First-principles data

crystal, space group, functional, result
Cs3AlGe2O7, C2/c, r2SCAN meta-GGA, root-mean-square displacement of germanium atoms along a at 298 K 0.100 Å; b-axis RMS displacement of Ge at 298 K 0.106 Å; Ge c-axis RMS displacement at 298 K 0.095 Å; root-mean-square displacement of oxygen atoms along a at 298 K 0.133 Å; b-axis RMS displacement of O at 298 K 0.126 Å; O c-axis RMS displacement at 298 K 0.133 Å
NaSr2PuO6, P21/c, r2SCAN meta-GGA, root-mean-square displacement of plutonium atoms along a at 298 K 0.068 Å; b-axis RMS displacement of Pu at 298 K 0.067 Å; Pu c-axis RMS displacement at 298 K 0.067 Å; root-mean-square displacement of oxygen atoms along a at 298 K 0.104 Å; b-axis RMS displacement of O at 298 K 0.103 Å; O c-axis RMS displacement at 298 K 0.106 Å
Cu4(NH3)(CN2)2, P63mc, r2SCAN meta-GGA, H c-axis RMS displacement at 298 K 0.186 Å; root-mean-square displacement of hydrogen perpendicular to the c axis at 298 K 0.215 Å
Li4Ta3NbO12, R3, r2SCAN meta-GGA, O c-axis RMS displacement at 298 K 0.079 Å; root-mean-square displacement of oxygen perpendicular to the c axis at 298 K 0.076 Å
BaCaCuO3, C2/m, r2SCAN meta-GGA, root-mean-square displacement of barium atoms along a at 298 K 0.073 Å; b-axis RMS displacement of Ba at 298 K 0.081 Å; Ba c-axis RMS displacement at 298 K 0.080 Å; root-mean-square displacement of calcium atoms along a at 298 K 0.076 Å; b-axis RMS displacement of Ca at 298 K 0.088 Å; Ca c-axis RMS displacement at 298 K 0.081 Å
Be(OH)2, P212121, r2SCAN meta-GGA, root-mean-square displacement of hydrogen atoms along a at 298 K 0.135 Å; b-axis RMS displacement of H at 298 K 0.135 Å; H c-axis RMS displacement at 298 K 0.163 Å
low-BaSi2O5, -, r2SCAN meta-GGA, root-mean-square displacement of barium atoms along a at 298 K 0.138 Å; b-axis RMS displacement of Ba at 298 K 0.122 Å; Ba c-axis RMS displacement at 298 K 0.105 Å; root-mean-square displacement of silicon atoms along a at 298 K 0.090 Å; b-axis RMS displacement of Si at 298 K 0.101 Å; Si c-axis RMS displacement at 298 K 0.107 Å
scotlandite (PbSO3), -, r2SCAN meta-GGA, root-mean-square displacement of oxygen atoms along a at 298 K 0.118 Å; b-axis RMS displacement of O at 298 K 0.127 Å; O c-axis RMS displacement at 298 K 0.137 Å
KAl2(PO4)2F·4H2O, Pba2, r2SCAN+rVV10, root-mean-square displacement of oxygen atoms along a at 298 K 0.095 Å; b-axis RMS displacement of O at 298 K 0.103 Å; O c-axis RMS displacement at 298 K 0.096 Å; root-mean-square displacement of fluorine atoms along a at 298 K 0.090 Å; b-axis RMS displacement of F at 298 K 0.096 Å; F c-axis RMS displacement at 298 K 0.091 Å
Cs3Fe2S4, Pnma, r2SCAN+rVV10, root-mean-square displacement of cesium atoms along a at 298 K 0.149 Å; b-axis RMS displacement of Cs at 298 K 0.166 Å; Cs c-axis RMS displacement at 298 K 0.161 Å; root-mean-square displacement of iron atoms along a at 298 K 0.116 Å; b-axis RMS displacement of Fe at 298 K 0.103 Å; Fe c-axis RMS displacement at 298 K 0.117 Å
BaMnIrO6, P312, r2SCAN+U, Ba c-axis RMS displacement at 298 K 0.078 Å; root-mean-square displacement of barium perpendicular to the c axis at 298 K 0.104 Å; Mn c-axis RMS displacement at 298 K 0.084 Å; root-mean-square displacement of manganese perpendicular to the c axis at 298 K 0.067 Å; Ir c-axis RMS displacement at 298 K 0.079 Å; root-mean-square displacement of iridium perpendicular to the c axis at 298 K 0.063 Å
Sr5Mn5O13, P4/m, r2SCAN+U, Sr c-axis RMS displacement at 298 K 0.072 Å; root-mean-square displacement of strontium perpendicular to the c axis at 298 K 0.078 Å; Mn c-axis RMS displacement at 298 K 0.054 Å; root-mean-square displacement of manganese perpendicular to the c axis at 298 K 0.058 Å; O c-axis RMS displacement at 298 K 0.077 Å; root-mean-square displacement of oxygen perpendicular to the c axis at 298 K 0.087 Å
Ca6MoO8, I4/mmm, r2SCAN+U, Ca c-axis RMS displacement at 298 K 0.075 Å; root-mean-square displacement of calcium perpendicular to the c axis at 298 K 0.074 Å; Mo c-axis RMS displacement at 298 K 0.056 Å; root-mean-square displacement of molybdenum perpendicular to the c axis at 298 K 0.057 Å; O c-axis RMS displacement at 298 K 0.076 Å; root-mean-square displacement of oxygen perpendicular to the c axis at 298 K 0.074 Å
Sr3Te2S, I4/mmm, r2SCAN+rVV10, Sr c-axis RMS displacement at 298 K 0.105 Å; root-mean-square displacement of strontium perpendicular to the c axis at 298 K 0.114 Å; Te c-axis RMS displacement at 298 K 0.100 Å; root-mean-square displacement of tellurium perpendicular to the c axis at 298 K 0.097 Å; S c-axis RMS displacement at 298 K 0.096 Å; root-mean-square displacement of sulfur perpendicular to the c axis at 298 K 0.127 Å
Ca2ZnP2, Cmc21, r2SCAN meta-GGA, root-mean-square displacement of calcium atoms along a at 298 K 0.092 Å; b-axis RMS displacement of Ca at 298 K 0.100 Å; Ca c-axis RMS displacement at 298 K 0.103 Å; root-mean-square displacement of zinc atoms along a at 298 K 0.085 Å; b-axis RMS displacement of Zn at 298 K 0.104 Å; Zn c-axis RMS displacement at 298 K 0.111 Å
RbNdS2, R-3m, r2SCAN+rVV10, Rb c-axis RMS displacement at 298 K 0.111 Å; root-mean-square displacement of rubidium perpendicular to the c axis at 298 K 0.131 Å; Nd c-axis RMS displacement at 298 K 0.099 Å; root-mean-square displacement of neodymium perpendicular to the c axis at 298 K 0.083 Å; S c-axis RMS displacement at 298 K 0.098 Å; root-mean-square displacement of sulfur perpendicular to the c axis at 298 K 0.095 Å